Computed values

| Formula | Space group | Theory | Result |
|---|---|---|---|
| ordered BaSn$_{0.5}$Ge$_{0.5}$ | Amm2 | DFT-r2SCAN | interband part of Im ε(ω) at a photon energy of 3 eV 14; interband part of Im ε(ω) at a photon energy of 5 eV 5.4 |
| LaPdP | P$\bar{6}$m2 | DFT-r2SCAN | interband part of Im ε(ω) at a photon energy of 3 eV 12; interband part of Im ε(ω) at a photon energy of 5 eV 10 |
| La$_2$Ir$_3$GaGe$_4$ | P$\bar{4}$m2 | DFT-r2SCAN | interband part of Im ε(ω) at a photon energy of 3 eV 12; interband part of Im ε(ω) at a photon energy of 5 eV 9.8 |
| NbTeSe$_2$ | P2/m | r2SCAN+rVV10 | interband part of Im ε(ω) at a photon energy of 0.5 eV 44; interband part of Im ε(ω) at a photon energy of 0.75 eV 37; interband part of Im ε(ω) at a photon energy of 1 eV 20; interband part of Im ε(ω) at a photon energy of 1.25 eV 16; interband part of Im ε(ω) at a photon energy of 1.5 eV 12; interband part of Im ε(ω) at a photon energy of 2 eV 7.2 |
| LaAuZn | P-6m2 | DFT-r2SCAN | interband part of Im ε(ω) at a photon energy of 0.5 eV 76; interband part of Im ε(ω) at a photon energy of 0.75 eV 62; interband part of Im ε(ω) at a photon energy of 1 eV 40; interband part of Im ε(ω) at a photon energy of 1.25 eV 28; interband part of Im ε(ω) at a photon energy of 1.5 eV 20; interband part of Im ε(ω) at a photon energy of 2 eV 11 |
| Ni$_2$ZrIn | Pmma | DFT-r2SCAN | interband part of Im ε(ω) at a photon energy of 0.5 eV 50; interband part of Im ε(ω) at a photon energy of 0.75 eV 51; interband part of Im ε(ω) at a photon energy of 1 eV 47; interband part of Im ε(ω) at a photon energy of 1.25 eV 38; interband part of Im ε(ω) at a photon energy of 1.5 eV 31; interband part of Im ε(ω) at a photon energy of 2 eV 21 |
| anti-ThCr2Si2-type Ce$_2$BiO$_2$ | - | DFT-r2SCAN | interband part of Im ε(ω) at a photon energy of 3 eV 6.1; interband part of Im ε(ω) at a photon energy of 5 eV 7.1 |
| Ba5YO6 | C2/m | DFT-r2SCAN | interband part of Im ε(ω) at a photon energy of 0.5 eV 9.7; interband part of Im ε(ω) at a photon energy of 0.75 eV 4.4; interband part of Im ε(ω) at a photon energy of 1 eV 1.3; interband part of Im ε(ω) at a photon energy of 1.25 eV 0.66; interband part of Im ε(ω) at a photon energy of 1.5 eV 0.44; interband part of Im ε(ω) at a photon energy of 2 eV 0.25 |
| La$_6$Mg$_5$In | Cmmm | DFT-r2SCAN | interband part of Im ε(ω) at a photon energy of 3 eV 10; interband part of Im ε(ω) at a photon energy of 5 eV 4.7 |
| BaRhAuP | P4/nmm | DFT-r2SCAN | interband part of Im ε(ω) at a photon energy of 0.5 eV 41; interband part of Im ε(ω) at a photon energy of 0.75 eV 34; interband part of Im ε(ω) at a photon energy of 1 eV 22; interband part of Im ε(ω) at a photon energy of 1.25 eV 26; interband part of Im ε(ω) at a photon energy of 1.5 eV 16; interband part of Im ε(ω) at a photon energy of 2 eV 8.9 |
| FeNi$_6$Pd | P$\bar{6}$m2 | DFT-r2SCAN | interband part of Im ε(ω) at a photon energy of 0.5 eV 64; interband part of Im ε(ω) at a photon energy of 0.75 eV 38; interband part of Im ε(ω) at a photon energy of 1 eV 36; interband part of Im ε(ω) at a photon energy of 1.25 eV 34; interband part of Im ε(ω) at a photon energy of 1.5 eV 33; interband part of Im ε(ω) at a photon energy of 2 eV 27 |
| BaAu$_3$Al | Immm | DFT-r2SCAN | interband part of Im ε(ω) at a photon energy of 3 eV 7.4; interband part of Im ε(ω) at a photon energy of 5 eV 5.9 |
| SrNi$_6$Ga$_4$ | P$\bar{6}$m2 | DFT-r2SCAN | interband part of Im ε(ω) at a photon energy of 0.5 eV 83; interband part of Im ε(ω) at a photon energy of 0.75 eV 47; interband part of Im ε(ω) at a photon energy of 1 eV 39; interband part of Im ε(ω) at a photon energy of 1.25 eV 34; interband part of Im ε(ω) at a photon energy of 1.5 eV 25; interband part of Im ε(ω) at a photon energy of 2 eV 17 |
| ScNiIn$_2$ | Cmcm | DFT-r2SCAN | interband part of Im ε(ω) at a photon energy of 3 eV 15; interband part of Im ε(ω) at a photon energy of 5 eV 9.9 |
| SrCu$_2$As$_2$ | P4/nmm | DFT-r2SCAN | interband part of Im ε(ω) at a photon energy of 3 eV 12; interband part of Im ε(ω) at a photon energy of 5 eV 8.1 |
| AuSi$_2$As$_4$ | I$\bar{4}$2m | DFT-r2SCAN | interband part of Im ε(ω) at a photon energy of 0.5 eV 20; interband part of Im ε(ω) at a photon energy of 0.75 eV 9.2; interband part of Im ε(ω) at a photon energy of 1 eV 11; interband part of Im ε(ω) at a photon energy of 1.25 eV 11; interband part of Im ε(ω) at a photon energy of 1.5 eV 11; interband part of Im ε(ω) at a photon energy of 2 eV 13 |
| CaLa$_2$Zn$_4$Si$_4$ | Immm | DFT-r2SCAN | interband part of Im ε(ω) at a photon energy of 3 eV 17; interband part of Im ε(ω) at a photon energy of 5 eV 8.3 |
| ScZr$_4$Pt$_5$Sn$_5$ | R3m | DFT-r2SCAN | interband part of Im ε(ω) at a photon energy of 3 eV 26; interband part of Im ε(ω) at a photon energy of 5 eV 9.0 |
| La$_2$Pt$_4$AuSb$_3$ | P$\bar{4}$m2 | DFT-r2SCAN | interband part of Im ε(ω) at a photon energy of 3 eV 11; interband part of Im ε(ω) at a photon energy of 5 eV 7.8 |
| CsCd$_4$Sb$_3$ | P4/mmm | r2SCAN+rVV10 | interband part of Im ε(ω) at a photon energy of 0.5 eV 0.50; interband part of Im ε(ω) at a photon energy of 0.75 eV 0.35; interband part of Im ε(ω) at a photon energy of 1 eV 1.1; interband part of Im ε(ω) at a photon energy of 1.25 eV 2.5; interband part of Im ε(ω) at a photon energy of 1.5 eV 3.3; interband part of Im ε(ω) at a photon energy of 2 eV 15 |
| ordered W$_{0.8}$Mo$_{0.2}$Cr | P4/mmm | DFT-r2SCAN | interband part of Im ε(ω) at a photon energy of 3 eV 26; interband part of Im ε(ω) at a photon energy of 5 eV 23 |
| LaCH | C2/m | DFT-r2SCAN | interband part of Im ε(ω) at a photon energy of 3 eV 2.2; interband part of Im ε(ω) at a photon energy of 5 eV 3.1 |
| Y$_5$Ge$_4$ | Cmce | DFT-r2SCAN | interband part of Im ε(ω) at a photon energy of 0.5 eV 22; interband part of Im ε(ω) at a photon energy of 0.75 eV 23; interband part of Im ε(ω) at a photon energy of 1 eV 26; interband part of Im ε(ω) at a photon energy of 1.25 eV 22; interband part of Im ε(ω) at a photon energy of 1.5 eV 18; interband part of Im ε(ω) at a photon energy of 2 eV 14 |
| LaAg2Sn2 | P4/nmm | DFT-r2SCAN | interband part of Im ε(ω) at a photon energy of 3 eV 13; interband part of Im ε(ω) at a photon energy of 5 eV 6.1 |